{"formula": "C13H9MnNO5", "sg": "Imma", "xc": "r2SCAN+rVV10", "electrons per atom (filled shells, N 2p)": 2.2, "band centre from the valence band top (filled shells, N 2p) [eV]": -8.11, "electrons per atom (filled shells, H 1s)": 0.6, "band centre from the valence band top (filled shells, H 1s) [eV]": -7.42, "electrons per atom (filled shells, Mn 3d)": 5.2, "band centre from the valence band top (filled shells, Mn 3d) [eV]": -1.80}
{"formula": "Hf6GaBi2", "sg": "P-62m", "xc": "PBEsol + SOC", "electron phonon coupling lambda": 0.16, "three lowest branches share of lambda [%]": 21, "superconducting temperature [K]": 0.00, "superconducting temperature anisotropic [K]": 0.00, "Sommerfeld coefficient with phonon enhancement [mJ/(K² mol of formula units)]": 7.7, "states of both spins at Fermi level [per eV per atom]": 0.31}
{"formula": "La4COS2", "sg": "P2/m", "xc": "r2SCAN", "unscreened plasma energy of free electrons [eV]": 3.63, "least unscreened plasma energy over polarisations [eV]": 3.47, "lowest plasmon [eV]": 11.86, "sunlight absorbed by an opaque piece [%]": 60, "daylight through a 10 nm film [%]": 70, "width of hyperbolic range [eV]": 0.00}
{"formula": "Rb4SrI6", "sg": "R-3c", "xc": "r2SCAN+rVV10", "magnetic moment [μB per atom]": 0.00}
{"formula": "Ti3AlC", "sg": "Pm-3m", "case": "+1.5% uniaxial strain along [110]", "xc": "PBEsol", "lowest optical phonon at the zone centre (negative if imaginary) [cm⁻¹]": 221.6}
{"formula": "Ca2Cu4Ga3Sn", "sg": "P-4m2", "xc": "r2SCAN", "resistivity times mean free path along worst axis [×10⁻¹⁶ Ω m²]": 56.2}
{"formula": "SnZnTe2", "sg": "P3m1", "xc": "HSE06", "remark": "doubtful: it includes the strain energy of another functional's geometry", "formation energy [eV per atom]": -0.31}
{"formula": "FrNaTe", "sg": "P4/nmm", "xc": "r2SCAN+rVV10", "hole mass (in the ab plane) [m_e]": 1.1, "hole mass (along c) [m_e]": 3.1}
{"formula": "Ca2InGe2", "sg": "P4/mbm", "xc": "r2SCAN", "volume [Å³ per atom]": 24.0}
{"formula": "ScBiO3", "sg": "Cc", "xc": "r2SCAN", "mean electronic relative permittivity": 5.266, "long-wavelength refractive index (mean over directions)": 2.295}
{"formula": "HfTiCN", "sg": "R3m", "xc": "r2SCAN", "permittivity at 633 nm (ε1)": 0.82, "permittivity at 633 nm (ε2)": 4.5}
{"formula": "La2Co2Zn3", "sg": "C2/m", "xc": "r2SCAN", "mean Bader charge (La) [e]": 1.21, "mean Bader charge (Co) [e]": -0.70, "mean Bader charge (Zn) [e]": -0.34}
{"formula": "wurtzite-derived Zn3MoN4", "xc": "r2SCANh", "calculated least direct gap [eV]": 3.49, "density [g/cm³]": 5.99, "energy above competing phases [meV/atom]": -127}
{"formula": "NiAg2CuSn4", "sg": "C2/m", "xc": "SevenNet-l3i5 (machine-learned potential)", "lowest optical phonon at the zone centre (negative if imaginary) [cm⁻¹]": 37.98}
{"formula": "BaBe2N2", "sg": "I4/mcm", "xc": "HSE06", "calculated least direct gap [eV]": 2.38}
{"formula": "YbRhIn", "sg": "Pnma", "xc": "r2SCAN", "states at Fermi level with spin-orbit coupling [per eV per atom]": 2.04}
{"formula": "CuInVO5", "sg": "P21/c", "xc": "Boltzmann equation in r2SCAN+U", "share of the lattice thermal conductivity that is tunnelling between modes at 300 K by the Boltzmann equation in r2SCAN+U [%]": 15.58, "mean width of the phonons, as a share of their frequency, at 300 K by the Boltzmann equation in r2SCAN+U [%]": 2.34}
{"formula": "Cs2Te3", "sg": "Cmc21", "xc": "r2SCAN+rVV10 and r2SCAN", "largest longitudinal e [C/m²]": 0.50, "largest longitudinal d [pC/N]": 20.1, "largest shear d [pC/N]": 31.2, "size of hydrostatic d [pC/N]": 20.9, "largest longitudinal g [mV m/N]": 165, "largest thickness coupling k2 [%]": 7.7}
{"formula": "VB2", "sg": "P63/mmc", "xc": "HSE06", "lowest optical phonon at the zone centre (negative if imaginary) [cm⁻¹]": 159.3}
{"formula": "Tl2YP2S7", "sg": "C2/c", "xc": "r2SCAN+rVV10", "energy above hull [meV/atom]": 0.0, "cohesive energy [eV/atom]": 4.03, "density [g/cm³]": 4.38, "formation energy with spin-orbit coupling [eV/atom]": -0.865}
{"formula": "Co6PtNi", "sg": "C2/m", "case": "+1.2% axial strain in the [100] direction", "xc": "PBEsol", "longest distance from Ni to its first shell of neighbours [Å]": 2.524, "mean transverse strain [%]": -0.394}
{"formula": "Ti8C3N", "sg": "P63mc", "xc": "PBEsol+DMFT at 600 K with a fixed double counting, paramagnetic", "paramagnet's gap by DMFT [eV]": 0.0, "mass enhancement by DMFT": 1.17, "electronic heat capacity coefficient γ by DMFT, per formula unit [mJ/(mol K²)]": 23.0, "largest instantaneous local moment along one axis by DMFT [μB]": 1.58, "paramagnet's largest lasting local moment along one axis by DMFT [μB]": 0.10}
{"formula": "Sc3Co2Ag", "sg": "P4/mmm", "xc": "r2SCAN", "shear modulus [GPa]": 50.3, "Young's modulus [GPa]": 128, "Poisson ratio": 0.27, "density [g/cm³]": 5.85, "hydrostatic bulk modulus [GPa]": 93.2, "universal anisotropy index": 0.07}
{"formula": "Cs3NaTh2Se6", "sg": "C2/m", "xc": "r2SCAN+rVV10", "formation energy [eV per atom]": -1.83}